With r2SCAN, we obtain for CaC2-III (C2/m) an energy separation to the next conduction band at the CBM of 2.22 eV, a minimum energy spacing between the highest and second-highest valence bands near the band edge of 0.12 eV, a m_h* along the lightest direction of 2.52 m0, a hole effective mass in the heaviest direction of 8.70 m0, an abs(E_v↑ − E_v↓) of 0.00 eV and a splitting between the top two valence bands at the VBM of 0.27 eV.